Computed values

hexagonal YCuIn in P63/mmc, at the lattice parameters of ScCuIn by LDA (VWN) => density of states within about 0.2 eV of the Fermi level 0.608 states/eV per atom
orthorhombic Gd3NbO7 in Cmcm, neutral vacancy on the Nb sublattice, at the Nb-rich extreme by r²SCAN => unrelaxed formation energy 18.60 eV, change of net moment 1 μB
rhombohedral Sc8Ge3Se4S in R-3m by r²SCAN (remark: metallic, and in good metals electrons carry most of the heat) => bulk over shear modulus 1.47, longitudinal sound speed 5.84 km/s, transverse sound speed 3.49 km/s, mean sound speed 3.86 km/s, Debye temperature 420 K, minimum lattice thermal conductivity 0.95 W/(m K)
orthorhombic TaNb2MoW12 in Fmmm by r²SCAN => longest distance from Ta to its first shell of neighbours 2.765 Å
orthorhombic CaAgUSe4 in Imma by r²SCAN+rVV10 => field gradient Vzz (Ag) -1.27 ×10²¹ V/m², field gradient's asymmetry (Ag) 0.93, field gradient Vzz (Ca) 1.02 ×10²¹ V/m², field gradient's asymmetry (Ca) 0.18, quadrupole coupling size (Ca) 1.01 MHz, highest NQR line (Ca) 0.215 MHz
hexagonal Cu6AlSn in P-6m2, at the lattice parameters of Cu6InSn by SevenNet-l3i5 (machine-learned potential) => bulk modulus 84 GPa
P-62m Pt2Ge (10-10) covered by P4/mmm iron platinum (100) by r²SCAN+rVV10 => work of separation 3.68 J/m², shortest distance across 2.38 Å, contact potential -0.0853 eV
trigonal TaSn2Se4Te2 in P3m1 by MACE-MPA-0 (machine-learned potential) (remark: doubtful: it includes the strain energy of another functional's geometry) => formation energy -0.2 eV/atom
MgCo3Al2 in P4/mmm by LDA => computed band gap 0.0 eV
Ba3Pt2Bi3 in Cmcm by r²SCAN+rVV10 => reflectance (450 nm) 41 %, reflectance (550 nm) 40 %, reflectance (633 nm) 35 %, reflectance (650 nm) 35 %
Tl2PtCl6 in Fm-3m, holes by r²SCAN+SOC => Seebeck coefficient at 300 K (doping 1e+18 per cm³) 756 μV/K, Seebeck coefficient at 300 K (doping 1e+19 per cm³) 557 μV/K, Seebeck coefficient at 300 K (doping 1e+20 per cm³) 359 μV/K, Seebeck coefficient at 300 K (doping 1e+21 per cm³) 161 μV/K
InGaSbAs in Pm by r²SCAN => volume 29 Å³/atom
tetragonal Rb2GeClBr5 in I4mm by PET-OMat-S (machine-learned potential) => formation energy -1.3 eV/atom
clinopyroxene CaCoSi2O6, at a temperature of 300 K by r²SCAN+U => lattice thermal conductivity (a) 6.1 W/(m K), lattice thermal conductivity (b) 5.3 W/(m K), lattice thermal conductivity (c) 9.2 W/(m K)
ZrTa3Ru4 in Pmmm by r²SCAN => reflectance (450 nm) 54 %, reflectance (550 nm) 49 %, reflectance (633 nm) 46 %, reflectance (650 nm) 46 %
Sr5CaAl2O8F2 in Fmm2, Ca on Sr's site, site 8d at 0.17 0 0.34, in the growth that favours it most by r²SCAN with HSE06 band edges => formation energy with Fermi level in mid gap 0.07 eV
orthorhombic AuSnSb2 in Cmmm by r²SCAN+rVV10 => formation energy 0.0 eV/atom
tetragonal Ba4PdSb2 in I-42d by r²SCAN => volume 40 Å³/atom
rhombohedral ScGaCr2O6 in R3, at a temperature of 300 K by r²SCAN+U => median free path (heat carriers) 84 nm, median speed (heat carriers) 4.3 km/s, median lifetime (heat carriers) 15 ps
tetragonal Cu2InGaS4 in I-4 by r²SCAN => rms displacement at 298 K (Cu, c) 0.122 Å, rms displacement at 298 K (Cu, perpendicular to c) 0.125 Å, rms displacement at 298 K (In, c) 0.098 Å, rms displacement at 298 K (In, perpendicular to c) 0.100 Å, rms displacement at 298 K (Ga, c) 0.092 Å, rms displacement at 298 K (Ga, perpendicular to c) 0.094 Å
monoclinic SiGeS2Se2 in C2/m by LDA => computed band gap 0.0 eV
Sc4B3Bi in Cm by r²SCAN => volume 17 Å³/atom
trigonal caesium nitrite (CsNO2) in P3121, Cs-site K by r²SCAN with HSE06 band edges => zero phonon line (electron capture at charge +1) 2.84 eV, relaxation energy (electron capture at charge +1) 1.55 eV, mean phonon energy (electron capture at charge +1) 117 meV, emission peak if radiative (electron capture at charge +1) 1.29 eV, emission width at 300 K (electron capture at charge +1) 1.02 eV
tetragonal V2MnRu3 in P4/mmm by r²SCAN => shear modulus 111 GPa, Young's modulus 286 GPa, Poisson ratio 0.29, density 9.35 g/cm³, hydrostatic bulk modulus 221 GPa, universal anisotropy index 0.09